First-principles data

F₆KRhZn in Imma, No. 74 by r2SCAN -> electron effective mass for density of states calculations 5.1 mₑ, CB effective density of states at 300 K 2.9e+20 per cm³, gap to the next-higher conduction band 0.72 eV, effective mass (holes) 5.4 mₑ, effective hole mass for density of states calculations 10 mₑ, N_v at 300 K 8e+20 per cm³
Cl₉Cs₂KMn₃ in R3m, No. 160 by r2SCAN+U+rVV10 -> electron effective mass for density of states calculations 4.4 mₑ, CB effective density of states at 300 K 2.3e+20 per cm³, E(next same-spin CB) − E(lowest CB) 0.03 eV, effective mass (holes) 7.7 mₑ, effective hole mass for density of states calculations 12 mₑ, N_v at 300 K 9.9e+20 per cm³
C14H32Gd2O28 in P-1 by r2SCAN+rVV10 -> electron effective mass for density of states calculations 11 mₑ, CB effective density of states at 300 K 9.6e+20 per cm³, E(next same-spin CB) − E(lowest CB) 0.59 eV, absolute energy difference between the majority- and minority-spin conduction band edges 0.04 eV, effective mass (holes) 14 mₑ, effective hole mass for density of states calculations 8.5 mₑ
ordered Mg₀.₅Cd₀.₅Te in I4̄2d, No. 122 by r2SCAN+rVV10 -> electron effective mass for density of states calculations 0.16 mₑ, CB effective density of states at 300 K 1.6e+18 per cm³, gap to the next-higher conduction band 0.81 eV, effective mass (holes) 0.77 mₑ, effective hole mass for density of states calculations 2.2 mₑ, N_v at 300 K 7.9e+19 per cm³
K₃S₃SbSe in R3c, No. 161 by r2SCAN+rVV10 -> electron effective mass for density of states calculations 1.0 mₑ, CB effective density of states at 300 K 2.7e+19 per cm³, gap to the next-higher conduction band 0.06 eV, effective mass (holes) 1.9 mₑ, effective hole mass for density of states calculations 3.1 mₑ, N_v at 300 K 1.4e+20 per cm³
RuOsP4 in P2/m by r2SCAN -> electron effective mass for density of states calculations 1.5 mₑ, CB effective density of states at 300 K 4.5e+19 per cm³, gap to the next-higher conduction band 0.35 eV, effective mass (holes) 0.47 mₑ, effective hole mass for density of states calculations 0.73 mₑ, N_v at 300 K 1.6e+19 per cm³
Mo₄O₂₄P₇ in P1̄, No. 2 by r2SCAN+U -> electron effective mass for density of states calculations 16 mₑ, CB effective density of states at 300 K 1.7e+21 per cm³, E(next same-spin CB) − E(lowest CB) 0.00 eV, effective hole mass for density of states calculations 14 mₑ, N_v at 300 K 1.3e+21 per cm³, VB1–VB2 splitting in the spin channel of the VBM 0.00 eV
Ge₂MnNa₂Se₆ in I4/mcm, No. 140 by r2SCAN+rVV10 -> electron effective mass for density of states calculations 0.71 mₑ, CB effective density of states at 300 K 1.5e+19 per cm³, E(next same-spin CB) − E(lowest CB) 0.00 eV, effective mass (holes) 1.8 mₑ, effective hole mass for density of states calculations 4.5 mₑ, N_v at 300 K 2.4e+20 per cm³
Cl₈Li₃Ru in C222, No. 21 by r2SCAN -> electron effective mass for density of states calculations 4.7 mₑ, CB effective density of states at 300 K 2.5e+20 per cm³, E(next same-spin CB) − E(lowest CB) 0.08 eV, effective mass (holes) 3.2 mₑ, effective hole mass for density of states calculations 6.2 mₑ, N_v at 300 K 3.8e+20 per cm³
C6H14F4N2O2Zr in P-1 by r2SCAN+rVV10 -> electron effective mass for density of states calculations 12 mₑ, CB effective density of states at 300 K 9.8e+20 per cm³, gap to the next-higher conduction band 0.00 eV, effective mass (holes) 8.5 mₑ, effective hole mass for density of states calculations 10 mₑ, N_v at 300 K 7.9e+20 per cm³
LaNa₂O₆Pu in P2₁/c, No. 14 by r2SCAN -> electron effective mass for density of states calculations 8.9 mₑ, CB effective density of states at 300 K 6.6e+20 per cm³, E(next same-spin CB) − E(lowest CB) 0.00 eV, effective mass (holes) 6.4 mₑ, effective hole mass for density of states calculations 9.5 mₑ, N_v at 300 K 7.4e+20 per cm³
CdK₂Sn in Cmcm, No. 63 by r2SCAN -> electron effective mass for density of states calculations 0.83 mₑ, CB effective density of states at 300 K 1.9e+19 per cm³, gap to the next-higher conduction band 0.57 eV, effective mass (holes) 0.77 mₑ, effective hole mass for density of states calculations 0.86 mₑ, N_v at 300 K 2e+19 per cm³
MgMnO₈Se₂ in I4̄m2, No. 119 by r2SCAN+U -> electron effective mass for density of states calculations 0.45 mₑ, CB effective density of states at 300 K 7.6e+18 per cm³, E(next same-spin CB) − E(lowest CB) 1.22 eV, effective mass (holes) 6.9 mₑ, effective hole mass for density of states calculations 6.3 mₑ, N_v at 300 K 4e+20 per cm³
CeK₃Pu₂Se₆ in C2/m, No. 12 by r2SCAN+rVV10 -> electron effective mass for density of states calculations 10 mₑ, CB effective density of states at 300 K 8e+20 per cm³, E(next same-spin CB) − E(lowest CB) 0.02 eV, absolute energy difference between the majority- and minority-spin conduction band edges 1.00 eV, effective hole mass for density of states calculations 18 mₑ, N_v at 300 K 1.9e+21 per cm³
O₁₉Sr₇W₄ in C2/m, No. 12 by r2SCAN -> electron effective mass for density of states calculations 3.9 mₑ, CB effective density of states at 300 K 2e+20 per cm³, gap to the next-higher conduction band 0.01 eV, effective mass (holes) 12 mₑ, effective hole mass for density of states calculations 10 mₑ, N_v at 300 K 8.2e+20 per cm³
Ag₂Rb₂Se₄Zr in C222, No. 21 by r2SCAN+rVV10 -> electron effective mass for density of states calculations 0.41 mₑ, CB effective density of states at 300 K 6.5e+18 per cm³, gap to the next-higher conduction band 0.59 eV, effective mass (holes) 1.0 mₑ, effective hole mass for density of states calculations 1.5 mₑ, N_v at 300 K 4.5e+19 per cm³